Simulation summary

With r²SCAN+U, we obtain for NaMoSi2O6 (C2/c) a distance to the next valence band of its spin of 0.04 eV.